Computed values

Mg2Ni3B (R-3m) / PBEsol / lowest optical phonon at the zone centre (negative if imaginary) 125.5 cm⁻¹ / resistivity from phonons at 300 K (in the basal plane) 41.79 μΩ cm / resistivity from phonons at 300 K (along c) 13.73 μΩ cm / electron-phonon coupling constant λ 0.416 / electrons' mean free path at 300 K 6.074 nm
Al2 Ga3 P5 (I-4m2) / PBE / lowest optical phonon at the zone centre (negative if imaginary) 79.47 cm⁻¹ / mean electronic relative permittivity 9.580 / long-wavelength refractive index (mean over directions) 3.095
Hf1 Zn3 (Fm-3m) / r2SCAN / lowest optical phonon at the zone centre (negative if imaginary) 131.6 cm⁻¹
F1 O3 Rb1 (R3m) / revPBE+D3(BJ) / lowest optical phonon at the zone centre (negative if imaginary) -149.8 cm⁻¹